First-principles data

crystal  space group  case  method  result
Gd4O12Zr3  P-1  -  DFT-r2SCAN  vibrational entropy (50 K) 27 J/(mol K); vibrational entropy (100 K) 99 J/(mol K); vibrational entropy (200 K) 260 J/(mol K); vibrational entropy (298 K) 397 J/(mol K); vibrational entropy (600 K) 688 J/(mol K); vibrational entropy (1000 K) 922 J/(mol K)
Cr2MnO4  Fd-3m  element: Cr  harmonic phonons (r2SCAN+U, with PBEsol+U's Born charges)  ratio of the lowest phonon gap's upper edge to its lower (1 if there is no gap) by r2SCAN+U 1.02; zero-point energy by r2SCAN+U 73.8 meV per atom; vibrational entropy at 298 K by r2SCAN+U 107.1 J/(mol K); harmonic heat capacity at 298 K by r2SCAN+U 127.4 J/(mol K); mean frequency of Cr's vibrations by r2SCAN+U 325 cm⁻¹; mean force constant of Cr by r2SCAN+U 377 N/m